Crystal & Space group & System & Functional & Remark & Result \\
\hline
InAl3As4 & P-43m & (310) surface & r²SCAN+rVV10 & - & γ$_{surf}$ 1.11 J/m² \\
La$_2$SiO$_4$(CN$_2$) & P2$_1$/c, monoclinic & - & r2SCAN meta-GGA & - & lanthanum phonon band centre 127 cm-1; silicon phonon band centre 599 cm-1; carbon phonon band centre 864 cm-1; oxygen phonon band centre 453 cm-1; nitrogen phonon band centre 560 cm-1 \\
Na$_4$GeO$_4$ & P$\bar{1}$, triclinic & $\mathrm{Sb_{Ge}}$ & r²SCAN with HSE06 band edges & - & unpaired electron count at charge +1 0.00; unpaired electron count at charge 0 1; unpaired electron count at charge -1 0.00 \\
RbYTe2 & P63/mmc & (0001) surface, ending in half a plane of Rb over Te & r²SCAN+rVV10 & The ionisation energy lies outside the usual range, so it may be wrong & out-of-plane displacement of outer rubidium atoms (positive away from the slab centre) -0.37 Å \\
Ca2ScAuO6 & Fm-3m & - & MACE-MPA-0 (machine-learned potential) & - & lowest optical phonon frequency at Γ (imaginary shown as negative) -218.8 cm-1 \\
RuPO$_4$ & Cmcm, orthorhombic & - & HSE06 hybrid DFT & - & theoretical band gap 2.32 eV \\
In$_{40}$O$_{60}$ glass & - & $\mathrm{Ni_{In}}$ & HSE06 hybrid DFT & this method missed its lab check; a learned potential made the glass; often inside a band & σ[ε$_{vert}$(0→-1) − E$_{VBM}$] over sites 0.36 eV \\
MnCu4In & F-43m & +3% uniaxial strain along [110] & PBEsol+DMFT & - & largest paramagnetic-state d-shell local moment at long times 3.743 μ_B; max. instantaneous d moment 3.840 μ_B \\